formula; space group; theory; result
SSeSn₄Te₂; P2/m, no. 10; r2SCAN+rVV10; "shortest Sn–S bond length 2.94 Å; shortest Sn–Se bond length 2.99 Å; shortest Sn–Te bond length 3.12 Å"
Ba₂H₂O₃; C2/m, no. 12; r2SCAN shifted to the HSE06 gap; "n(0) 1.79; high-frequency dielectric constant ε∞ 3.21; refractive index at a wavelength of 589 nm 1.82; optical anisotropy Δn in the long-wavelength limit 0.052; birefringence at 589 nm 0.057; Abbe number Vd 39"